Simulation summary

Ni6In2C (nickel indium carbide) [P4/mmm] | r²SCAN | density of states at the Fermi level: 0.67 per eV per atom
intermetallic Sc5AuGa2 [I4/mcm] | r²SCAN | ρλ along the worst axis: 50.3 ×10⁻¹⁶ Ω m²
intermetallic YRh2PdGa4 [R-3m] | r²SCAN | optical reflectivity R at 450 nm: 43 % | optical reflectivity R at 550 nm: 50 % | optical reflectivity R at 633 nm: 53 % | optical reflectivity R at 650 nm: 53 %
intermetallic Ca6MgAg2 [Immm] | r²SCAN | C11: 42.1 GPa | C12: 19.7 GPa | C13: 18.9 GPa | C22: 36.9 GPa | C23: 18.2 GPa | C33: 40.6 GPa
ordered BaTe0.8Se0.2 [Immm], temperature: 300 K | r2SCAN+rVV10 | lattice contribution to the thermal conductivity parallel to a: 4.7 W m⁻¹ K⁻¹ | κph ∥ b: 5.0 W m⁻¹ K⁻¹ | κL,c: 3.7 W m⁻¹ K⁻¹
I4/mmm MoSi2(110) on P63/mmc Al5C3N(0001) | r2SCAN+rVV10 | shortest film–substrate distance: 1.99 Å | interface dipole Δ: 0.91 eV
intermetallic SrCaAuZn [Amm2] | r²SCAN | length of lattice vector a: 4.453 Å | length of lattice vector b: 4.390 Å | c: 11.47 Å | calculated density: 5.778 g cm⁻³ | average nearest-neighbor distance ⟨dNN⟩: 2.944 Å
itsiite (CaBa2Si4B2O14), temperature: 300 K | r²SCAN | lattice contribution to the thermal conductivity parallel to a: 1.9 W m⁻¹ K⁻¹ | κph ∥ b: 1.9 W m⁻¹ K⁻¹